Within r²SCAN with HSE06 band edges, P vacancy in BeP2 in C2/c (site 4e at 0 0.07 0.25) (remark: further charges may be stable) is found to have a ZPL energy for electron capture by the +1 charge state of 0.96 eV, a lattice relaxation energy for electron capture by the +1 charge state of 0.66 eV, an average phonon energy for electron capture in charge state +1 of 29 meV, a Huang–Rhys factor (lower bound) for electron capture in the +1 charge state of 22.4 and a classical NMP barrier (e⁻ capture, initial charge state +1) of 0.04 eV.

Pd3Zn2In2 in #12 was studied in DFT-r2SCAN, where its hyperbolic spectral bandwidth Δ(ħω) equals 0.00 eV and its mean interband ε″ (800–2500 nm) equals 24.

An interstitial H atom in Sr2TaN3 in #36 was studied in DD-RSH-CAM, where its ε(+1/-1) − Ev equals 2.71 eV and its Ec − ε(+1/-1) equals 1.17 eV.

WMoIrNi in Pmmm was studied in DFT-PBEsol, where its lowest ω_opt(Γ) (< 0 if imaginary) equals 131.7 cm^-1.